With LDA, we obtain for Ge6SSe4Te (P3m1) a volume of the conventional unit cell of 261.5 Å³ and a number of formula units Z of 1.
Calculations on Ga4LiNa3C4 (P-6m2) with HSE06 yield a unit cell volume of 177.4 Å³ and a number of formula units Z of 1.